Simulation summary

crystal	space group	method	result
LiIrS2	P-3m1, No. 164	HISS	cell volume V 62.83 Å³; number of atoms in the cell 4; volume per atom 15.71 Å³
LiNiFeV2O8	P1, No. 1	r2SCAN+U	cell volume V 145.9 Å³; number of formula units Z 1
AgCu5Sb2	Amm2, No. 38	DFT-PBE	cell volume V 260.2 Å³; number of atoms in the cell 16
Pb2HfNbO6	P4/mmm, No. 123	DFT-PBEsol	cell volume V (10 atoms) 135.9 Å³
HfZrSiGeO8	I-4m2, No. 119	DFT-PBEsol	cell volume V 269.2 Å³; number of formula units Z 2
TlHoW2O8	C2/c, No. 15	DFT-r2SCAN	cell volume V (Z = 4) 634.6 Å³
MnCoF2Cl2	Cmmm, No. 65	DFT-PBEsol	cell volume V 184.1 Å³; number of atoms in the cell 12
CuAl3P2Se2	P-4m2, No. 115	PET-OMAD-S (machine-learned potential)	cell volume V 166.7 Å³; number of formula units Z 1; volume per atom 20.84 Å³
CsK2MoS4	Fmm2	r2SCAN+rVV10	cell volume V (Z = 4) 975.0 Å³
CuTaS3	Pnma, No. 62	DFT-PBEsol	cell volume V (20 atoms) 380.1 Å³
tetragonal YC2	I4/mmm	SOGGA	cell volume V 79.96 Å³; number of formula units Z 2
MgTi5Zn6	Immm, No. 71	DFT-r2SCAN	cell volume V 374.2 Å³; number of formula units Z 2; volume per atom 15.59 Å³